Simulation summary

PBE run on trigonal ordered Mg0.5Zn0.5Se [P3m1, no. 156] finished: volume of the conventional unit cell (4 atoms) = 101.1 Å³
PBEsol run on monoclinic KNa3Cu2As2 [Pm, no. 6] finished: volume of the conventional unit cell = 178.2 Å³, number of formula units Z = 1
r2SCAN run on cubic Li4MgZn12Ga12 [I-43m, no. 217] finished: volume of the conventional unit cell = 907.1 Å³, number of atoms in the cell = 58
OFR2 run on hexagonal Sc2WB6 [P6/mmm, no. 191] finished: volume of the conventional unit cell (9 atoms) = 83.47 Å³
HSE06 run on tetragonal CrPt2Al [P4/mmm, no. 123] finished: volume of the conventional unit cell (4 atoms) = 58.63 Å³
PBEsol run on rock-salt ScS [Fm-3m] finished: volume of the conventional unit cell (8 atoms) = 136.8 Å³
r2SCAN run on orthorhombic Mg4HgSeTe4 [Imm2, no. 44] finished: volume of the conventional unit cell = 653.6 Å³, number of formula units Z = 2
PBEsol0 run on orthorhombic dicalcium germanate [Fddd, no. 70] finished: volume of the conventional unit cell (56 atoms) = 761.7 Å³
PBE run on monoclinic HfSi2GeO8 [P2/m, no. 10] finished: volume of the conventional unit cell (12 atoms) = 115.1 Å³, volume per atom = 9.588 Å³
PET-OMat-S (machine-learned potential) run on orthorhombic ZrTi3Si2Ge2 [Pmm2, no. 25] finished: volume of the conventional unit cell = 131.3 Å³, number of formula units Z = 1, volume per atom = 16.41 Å³
MS-PBEl run on HfTi3P2 [I4mm] finished: volume of the conventional unit cell = 185.4 Å³, number of atoms in the cell = 12
r²SCAN+rVV10 run on monoclinic InZnI3 [C2/m, no. 12] finished: volume of the conventional unit cell (20 atoms) = 764.1 Å³
MACE-MPA-0 (machine-learned potential) run on trigonal Si3GeSn2 [P3m1, no. 156] finished: volume of the conventional unit cell (Z = 1) = 153.5 Å³, volume per atom = 25.59 Å³
r²SCAN+rVV10 run on Pd2Se2S [Pmmn] finished: volume of the conventional unit cell = 221.6 Å³, number of formula units Z = 2
SevenNet-0 (machine-learned potential) run on tetragonal Li2TlAsO4 [I-42m, no. 121] finished: volume of the conventional unit cell = 226.0 Å³, number of formula units Z = 2
CHGNet 0.3.0 (machine-learned potential) run on orthorhombic NaSbSTe [Pmm2, no. 25] finished: volume of the conventional unit cell (Z = 3) = 336.0 Å³
SevenNet-l3i5+D3(BJ) (machine-learned potential) run on monoclinic Al5In3Sb4As4 [Cm, no. 8] finished: volume of the conventional unit cell = 900.3 Å³, number of formula units Z = 2
MACE-MPA-0 (machine-learned potential) run on trigonal Mg2SnZn9O12 [P31m, no. 157] finished: volume of the conventional unit cell (Z = 1) = 309.0 Å³
r²SCAN+D3(BJ)-ATM run on Au6CdAg [Cmmm] finished: volume of the conventional unit cell (16 atoms) = 281.0 Å³
r2SCAN run on triclinic Co16Si15As [P1, no. 1] finished: volume of the conventional unit cell = 680.3 Å³, number of formula units Z = 2
HSE06 run on monoclinic lanthanum metaborate [C2, no. 5] finished: volume of the conventional unit cell (20 atoms) = 225.4 Å³, volume per atom = 11.27 Å³
PBEsol run on hexagonal ordered Ge0.75Si0.25 [P-6m2, no. 187] finished: volume of the conventional unit cell = 177.1 Å³, number of atoms in the cell = 8
HSE06 run on trigonal WV2SiC4 [P3m1, no. 156] finished: volume of the conventional unit cell = 89.94 Å³, number of atoms in the cell = 8
HSEsol run on triclinic Cs8Sm7Ge8SbSe32 [P1, no. 1] finished: volume of the conventional unit cell (Z = 1) = 1730 Å³, volume per atom = 30.90 Å³
r²SCAN+U run on monoclinic Ba2CdPuO6 [P2_1/c, no. 14] finished: volume of the conventional unit cell = 316.4 Å³, number of formula units Z = 2
r2SCAN run on NaFe2O2N [Cmc21] finished: volume of the conventional unit cell (Z = 4) = 308.2 Å³
vdW-DF2 run on Y3Cu2Au [P4/mmm] finished: volume of the conventional unit cell (6 atoms) = 140.0 Å³
SCAN run on cubic Ba2AuSb [Fm-3m, no. 225] finished: volume of the conventional unit cell (Z = 4) = 558.8 Å³
r2SCAN run on anti-K2NiF4-type Ca4Bi2O finished: volume of the conventional unit cell (14 atoms) = 369.6 Å³
r²SCAN+SOC run on AgNS3 [R3m] finished: volume of the conventional unit cell (hexagonal axes) = 300.3 Å³, number of atoms in the cell = 15
r²SCAN+U+rVV10 run on trigonal titanium(II) bromide [P-3m1, no. 164] finished: volume of the conventional unit cell = 81.60 Å³, number of atoms in the cell = 3
r2SCAN run on tetragonal CrNi15Zn4 [P4/mmm, no. 123] finished: volume of the conventional unit cell (20 atoms) = 219.8 Å³, volume per atom = 10.99 Å³